Calculated properties

Pb4O2SeTe (P2/m) was studied in MACE-MPA-0 (machine-learned potential), where its cell volume V (8 atoms) equals 196.8 Å³. Within r2SCAN+D4, hexagonal AcRbSe2 (P63/mmc, hexagonal) is found to have a unit-cell volume of 290.3 Å³ and a number of formula units Z of 2. rutile FeF2 (P42/mnm) was studied in DFT-r2SCAN, where its cell volume V (6 atoms) equals 72.04 Å³. Within DFT (LDA), Ga2AlAs3 (Imm2) is found to have a unit cell volume of 267.0 Å³ and a number of atoms in the cell of 12. orthorhombic manganese disulphide (MnS2) (Pnnm, orthorhombic) was studied in DFT-PBEsol, where its conventional cell volume (Z = 2) equals 80.82 Å³. cubic ScY3O (Pm-3m, cubic) was studied in rVV10, where its unit cell volume equals 116.1 Å³, its number of formula units Z equals 1 and its volume per atom equals 23.21 Å³. tetragonal AlHgLiCl4 (I-4, tetragonal) was studied in HSEsol, where its conventional cell volume equals 457.9 Å³ and its number of formula units Z equals 2. Within DFT-r2SCAN, LaMgIr2Ge2 (P-3m1) is found to have a unit cell volume of 114.1 Å³, a number of atoms in the cell of 6 and a volume per atom of 19.02 Å³. Within PET-OMat-S (machine-learned potential), monoclinic PtNiCo8Ir2 (C2, monoclinic) is found to have a volume of the conventional unit cell of 289.5 Å³, a number of atoms in the cell of 24 and a volume per atom of 12.06 Å³. trigonal Zn2SSe (P3m1, trigonal) was studied in rSCAN, where its unit cell volume equals 83.86 Å³ and its number of formula units Z equals 1. Within rVV10, WMoO6 (P21/m) is found to have a cell volume V of 206.0 Å³, a number of formula units Z of 2 and a volume per atom of 12.88 Å³. Within r2SCAN+U, monoclinic CoAg2GeO4 (Pc, monoclinic) is found to have a conventional cell volume of 221.1 Å³ and a number of atoms in the cell of 16.